We ran r²SCAN with HSE06's shift on amorphous Se-Sb-Si (30 at.% Sb and 15 at.% Si, balance Se) (remark: a learned potential made the glass) and found that its refractive index (1550 nm) is 2.997. We ran r²SCAN with HSE06's shift on amorphous Te-Si (11 at.% Si, balance Te) (remark: a learned potential made the glass) and found that its refractive index (1550 nm) is 4.398. We ran r²SCAN with HSE06's shift on amorphous As28Sb23Se25Te24 (remark: a learned potential made the glass) and found that its refractive index (1550 nm) is 3.880. When amorphous Te-Si-Sb (19 at.% Si and 15 at.% Sb, balance Te) is calculated with r²SCAN with HSE06's shift (remark: a learned potential made the glass), the refractive index (1550 nm) is 3.670. We ran r²SCAN with HSE06's shift on amorphous Se-Sn (6 at.% Sn, balance Se) (remark: a learned potential made the glass) and found that its refractive index (1550 nm) is 2.643. We ran r²SCAN with HSE06's shift on amorphous Ge22Sn12Te66 (remark: a learned potential made the glass) and found that its refractive index (1550 nm) is 4.852. We ran r²SCAN with HSE06's shift on amorphous Se-As (38 at.% As, balance Se) (remark: a learned potential made the glass) and found that its refractive index (1550 nm) is 2.862. We ran r²SCAN with HSE06's shift on amorphous Te-Se-Ge (32 at.% Se and 30 at.% Ge, balance Te) (remark: a learned potential made the glass) and found that its refractive index (1550 nm) is 3.227. When amorphous Se-As-Ge-Te (15 at.% As, 12 at.% Ge and 10 at.% Te, balance Se) is calculated with r²SCAN with HSE06's shift (remark: a learned potential made the glass), the refractive index (1550 nm) is 2.756. We ran r²SCAN with HSE06's shift on amorphous Sb40Se37Te23 (remark: a learned potential made the glass) and found that its refractive index (1550 nm) is 3.852. We ran r²SCAN with HSE06's shift on amorphous Se-Ge-Te (31 at.% Ge and 17 at.% Te, balance Se) (remark: a learned potential made the glass) and found that its refractive index (1550 nm) is 2.779.